Computed values

We ran LDA on Hf4S4Se3Te (space group P3m1) and found that its unit-cell volume is 269.9 Å³ and its number of formula units Z is 1. When Ni5CdP (space group P4/mmm) is calculated with PBEsol, the volume of the unit cell is 83.67 Å³ and the number of formula units Z is 1. When K2CaH3F (space group Immm) is calculated with LDA, the unit cell volume (Z = 2) is 244.8 Å³ and the volume per atom is 17.49 Å³. When CuPt (space group P4/nmm) is calculated with HSE06, the unit cell volume is 54.19 Å³, the number of atoms in the cell is 4 and the volume per atom is 13.55 Å³. We ran r2SCAN on YSc3Ga2N6 (space group P2/m) and found that its cell volume (Z = 1) is 137.0 Å³. We ran r²SCAN+rVV10 on FrK3H4 (space group I4/mmm) and found that its unit cell volume is 409.1 Å³ and its number of atoms in the cell is 16. When ZrNbFe4 (space group P-3m1) is calculated with PBE, the unit cell volume (12 atoms) is 165.7 Å³ and the volume per atom is 13.81 Å³. When Sc12Ni6Bi (space group R-3) is calculated with r2SCAN, the unit cell volume (hexagonal axes, 57 atoms) is 1114 Å³. We ran r²SCAN+rVV10 on Mg3As2Cl12 (space group P3) and found that its volume of the unit cell (Z = 1) is 445.9 Å³. When Mo3ReSe8 (space group Pmm2) is calculated with rev-vdW-DF2, the volume of the conventional unit cell (Z = 1) is 244.5 Å³ and the volume per atom is 20.37 Å³. When MgTe (space group F-43m) is calculated with LDA, the volume of the conventional unit cell is 258.5 Å³, the number of formula units Z is 4 and the volume per atom is 32.32 Å³. We ran PET-MAD-S 1.6 (machine-learned potential) on CsNa2Bi (space group Pmmn) and found that its volume of the unit cell is 330.3 Å³ and its number of formula units Z is 2. We ran HSE06 on SrTaBiO6 (space group P312) and found that its unit cell volume is 137.8 Å³ and its number of formula units Z is 1. We ran r2SCAN on Co4In3Sn2Sb (space group P3m1) and found that its conventional cell volume is 184.3 Å³ and its number of formula units Z is 1. When zinc blende Si0.5Ge0.5 (space group F-43m) is calculated with PBEsol, the volume of the unit cell (8 atoms) is 171.6 Å³. When calcium trisulfide (space group Aea2) is calculated with WC, the volume of the conventional unit cell (Z = 4) is 341.0 Å³. When Pd2SnSe3 (space group P-3m1) is calculated with r2SCAN, the unit cell volume is 254.9 Å³ and the number of atoms in the cell is 12. We ran LDA on Mg3CuO4 (space group Pm-3m) and found that its unit cell volume is 71.30 Å³ and its number of atoms in the cell is 8. We ran PBEsol on NiAs-type cobalt monoantimonide (space group P6_3/mmc) and found that its volume of the unit cell (4 atoms) is 64.81 Å³. When CoCu (space group Cmmm) is calculated with PBE, the unit cell volume is 45.99 Å³ and the number of formula units Z is 2. We ran r2SCAN on hafnium sesquioxide (space group C2/m) and found that its unit cell volume (20 atoms) is 257.3 Å³. We ran r2SCAN on BaAgScF6 (space group P-31c) and found that its unit cell volume is 324.4 Å³ and its number of atoms in the cell is 18. When Na3CrCl6 (space group P-31c) is calculated with r2SCAN, the conventional cell volume (20 atoms) is 481.9 Å³. When TaMn2 Laves phase is calculated with vdW-DF-cx, the volume of the unit cell (12 atoms) is 153.2 Å³. We ran LDA on BaCaS2 (space group R-3m) and found that its volume of the unit cell (hexagonal axes) is 313.5 Å³ and its number of formula units Z is 3. We ran PBE on La2Pt3Bi (space group R-3m) and found that its volume of the conventional unit cell (hexagonal axes, Z = 3) is 405.0 Å³ and its volume per atom is 22.50 Å³. We ran r2SCAN on Tb2Co3Ga9 (space group Cmcm) and found that its unit cell volume (56 atoms) is 863.0 Å³. When ordered CdS0.4Se0.4Te0.2 (space group P1) is calculated with PBEsol, the unit cell volume is 448.5 Å³ and the number of atoms in the cell is 20. When TiW3S6Te2 (space group P3m1) is calculated with HSE06+D3(BJ), the cell volume is 222.4 Å³, the number of atoms in the cell is 12 and the volume per atom is 18.53 Å³. We ran MS2 on cubic Laves phase LaIr2 and found that its unit cell volume is 444.5 Å³ and its number of atoms in the cell is 24. We ran rVV10 on CdI2-type germanium diiodide (space group P-3m1) and found that its cell volume is 109.4 Å³ and its number of atoms in the cell is 3. We ran r2SCAN on Pb2Te5 (space group C2/m) and found that its cell volume V is 536.8 Å³ and its number of formula units Z is 2.